First-principles data

With DFT (PBEsol), we obtain for spinel LiV$_2$O$_4$ a net magnetic moment of 0.00 μB/formula unit.

Calculations on 1T-VTe$_2$ with MS0 (remark: other calculations of this phase find no net moment) yield a net magnetic moment of 1.38 μB/formula unit.

With rev-vdW-DF2+SOC, we obtain for L10 NiFe a net magnetic moment of 3.11 μB/formula unit.

With r2SCAN+rVV10, we obtain for trigonal AgScHf$_2$S$_6$ (P$\bar{3}$1m, #162) a net magnetic moment of 0.00 μB/formula unit.

With r2SCAN meta-GGA, we obtain for Cs2AgZnF6 (I4/mmm) a net magnetic moment of 0.00 μB/formula unit.

Calculations on YRuSi (Pnma) with DFT (PBEsol) yield a net magnetic moment of 0.00 μB/formula unit.

With r2SCAN meta-GGA, we obtain for monoclinic Li$_4$Ba$_3$Sn$_8$ (C2/m, #12) a net magnetic moment of 0.00 μB/formula unit.

Calculations on hexagonal Ba$_5$Ru$_2$O$_9$Br$_2$ (P6$_3$/mmc, #194) with r2SCAN meta-GGA yield a net magnetic moment of 0.00 μB/formula unit.

With r2SCAN meta-GGA, we obtain for orthorhombic Y$_4$AuC$_2$ (Cmcm, #63) a net magnetic moment of 0.00 μB/formula unit.

With PBE+rVV10L, we obtain for cubic perovskite SrRuO$_3$ a net magnetic moment of 1.83 μB/formula unit.

Calculations on KEuGeS4 (P21) with DFT-LDA (remark: in its own antiferromagnetic order) yield a net magnetic moment of 0.00 μB/formula unit.

Calculations on orthorhombic CeNiC$_2$ (Amm2, #38) with PBE0 (remark: in its own antiferromagnetic order) yield a net magnetic moment of 0.00 μB/formula unit.

With r2SCAN meta-GGA, we obtain for monoclinic NdTaO$_4$ (P2$_1$/c, #14) (remark: 4f moments left out) a net magnetic moment of 0.00 μB/formula unit.

Calculations on tetragonal NbPdZn$_2$ (P4/mmm, #123) with r2SCAN meta-GGA yield a net magnetic moment of 0.00 μB/formula unit.

Calculations on rhombohedral Tl$_2$PbS$_2$ (R$\bar{3}$m, #166) with r2SCAN meta-GGA yield a net magnetic moment of 0.00 μB/formula unit.

With r2SCAN meta-GGA, we obtain for Na3PaHf2S6 (C2/m) a net magnetic moment of 0.00 μB/formula unit.

With HSE06+D3, we obtain for orthorhombic GaSbI (Pnna, #52) a net magnetic moment of 0.00 μB/formula unit.

Calculations on 2H-YCuO$_2$ with r2SCAN meta-GGA yield a net magnetic moment of 0.00 μB/formula unit.

Calculations on monoclinic Fe$_6$RhPd$_3$ (C2/m, #12) with r2SCAN meta-GGA yield a net magnetic moment of 20.06 μB/formula unit.

Calculations on orthorhombic CsHoZnSe$_3$ (Cmcm, #63) with r2SCAN+rVV10 (remark: 4f moments left out) yield a net magnetic moment of 0.00 μB/formula unit.

With DFT (PBEsol), we obtain for tetragonal MgFe$_2$B$_2$ (I4/mmm, #139) a net magnetic moment of 0.00 μB/formula unit.

With r2SCAN meta-GGA, we obtain for CrMnGaC (R3m) a net magnetic moment of 4.82 μB/formula unit.

With r2SCAN meta-GGA, we obtain for CaCu5-type LaNi$_5$ a net magnetic moment of 1.78 μB/formula unit.

Calculations on cubic MgHf$_2$Os (Fm$\bar{3}$m, #225) with r2SCAN meta-GGA yield a net magnetic moment of 0.00 μB/formula unit.

Calculations on tetragonal TiFeCo$_4$Si$_2$ (P4/mmm, #123) with r2SCAN meta-GGA yield a net magnetic moment of 8.0 μB/formula unit.

With r2SCAN meta-GGA, we obtain for monoclinic K$_5$OsO$_6$ (C2/m, #12) a net magnetic moment of 0.00 μB/formula unit.

Calculations on BiW2Se4Br3 (P312) with r2SCAN meta-GGA yield a net magnetic moment of 0.00 μB/formula unit.

Calculations on rhombohedral RbZn$_2$(BO$_3$)Br$_2$ (R32, #155) with r2SCAN meta-GGA yield a net magnetic moment of 0.00 μB/formula unit.

With r2SCAN meta-GGA, we obtain for cubic PbMg$_2$O$_4$ (Fd$\bar{3}$m, #227) a net magnetic moment of 0.00 μB/formula unit.

With r2SCAN+U, we obtain for monoclinic Lu$_2$MnVO$_6$ (P2$_1$/c, #14) a net magnetic moment of 6.0 μB/formula unit.

With DFT (PBEsol), we obtain for orthorhombic AlCoPtNi (Pmm2, #25) (remark: doubtful; another spin order may be lower) a net magnetic moment of 1.52 μB/formula unit.

Calculations on triclinic Cu$_{23}$ZnAs$_7$PoS$_{32}$ (P1, #1) with r2SCANh yield a net magnetic moment of 0.00 μB/formula unit.